First-principles data

r²SCAN predicts that orthorhombic AcGaOS₂ [Pbcm, #57] has an energy above the convex hull of 0.0 meV per atom, an atomization energy per atom of 5.22 eV per atom, a calculated density of 6.31 g/cm3 and a formation energy per atom including spin-orbit coupling of -2.196 eV per atom.

r2SCAN+rVV10 gives triclinic KC₂O₄N₅·2H₂O [P1, #1] an energy above the convex hull of 482 meV per atom, an atomization energy per atom of 4.24 eV per atom and a calculated density of 1.96 g/cm3.